HfNbS4 [P2/m] was studied in optB88-vdW, where its cell volume equals 125.2 Å³ and its number of atoms in the cell equals 6.
Within GGA-PBEsol, Ti3Hf2C2N3 [No. 8] is found to have a volume of the unit cell (Z = 2) of 209.5 Å³ and a volume per atom of 10.48 Å³.
Within r²SCAN+D3(BJ), Sn4S5Se2Te [No. 156] is found to have a unit cell volume (12 atoms) of 298.6 Å³.
Tl2WO4 [No. 5] was studied in r²SCAN+rVV10, where its cell volume V equals 526.1 Å³ and its number of atoms in the cell equals 28.
C14H14Cl2CuN2O2 [No. 2] was studied in r²SCAN+rVV10, where its cell volume V (Z = 1) equals 356.6 Å³.
Zr2Co [I4/mcm] was studied in HSE06, where its unit cell volume equals 219.4 Å³ and its number of formula units Z equals 4.
Within r²SCAN+rVV10, Li2TbYTe4 [Cm] is found to have a unit cell volume of 457.4 Å³ and a number of atoms in the cell of 16.
Within r²SCAN, NdCoSi [No. 129] is found to have a volume of the conventional unit cell (Z = 2) of 114.2 Å³.